MgGa3Sn (space group Pmmn) by r²SCAN -> spectral extent of optical hyperbolicity 0.00 eV, mean interband ε″ (800–2500 nm) 82
NaMg5 (space group P6/mmm) by DFT-LDA -> average DOS within approximately ±0.2 eV of the Fermi level 0.414 states/eV per atom
trigonal Ca<sub>3</sub>Au<sub>8</sub>Bi (space group P3m1, #156) by r²SCAN (remark: metallic, and in good metals electrons carry most of the heat) -> bulk-to-shear modulus ratio 4.47, longitudinal sound velocity 3.10 km s⁻¹, transverse wave speed c<sub>T</sub> 1.29 km s⁻¹, average acoustic velocity 1.46 km s⁻¹, Debye temperature 156 K, κ<sub>ph</sub>,min 0.41 W/(m K)
orthorhombic Fe<sub>5</sub>RhIr<sub>6</sub> (space group Cmmm, #65) by r²SCAN -> average partial charge on iron by Bader partitioning 0.79 e, average partial charge on rhodium by Bader partitioning -0.06 e, average partial charge on iridium by Bader partitioning -0.65 e
orthorhombic DyAlB<sub>4</sub> (space group Pbam, #55) by r²SCAN -> formation enthalpy -0.56 eV atom⁻¹
monoclinic CsKSe (space group C2/m, #12), with the lattice vectors of CsTlSe by r2SCAN+D4 -> ⟨ε<sub>∞</sub>⟩ 3.510, long-wavelength refractive index n<sub>∞</sub> averaged over polarisation directions 1.873
orthorhombic Ti<sub>6</sub>Mn<sub>5</sub>Ga (space group Immm, #71) by r²SCAN -> maximum ρλ over the transport axes 16.2 ×10⁻¹⁶ Ω m², spin polarization of the current 21 %
hexagonal SrCuSb (space group P6<sub>3</sub>/mmc, #194) by r2SCAN + spin-orbit coupling (remark: The undoped crystal's own electrons and holes change the coefficient by 10 μV/K or more up to 10¹⁹ per cm³ at 300 K, up to 10¹⁹ at 600 K and up to 10²⁰ at 900 K, and the second set's often at heavier doping and lower temperature too. Those values hang on the overlap, and on giving electrons and holes the same relaxation time. r2SCAN can close a real gap. HSE06 gives these bands a gap of 0.23 eV) -> intrinsic Seebeck coefficient along the a axis at 600 K 14 μV K⁻¹, intrinsic Seebeck coefficient along the a axis at 900 K 25 μV K⁻¹, c-axis Seebeck coefficient α<sub>c</sub> (undoped, T = 300 K) -63 μV K⁻¹, c-axis Seebeck coefficient α<sub>c</sub> (undoped, T = 600 K) -54 μV K⁻¹, c-axis Seebeck coefficient α<sub>c</sub> (undoped, T = 900 K) -61 μV K⁻¹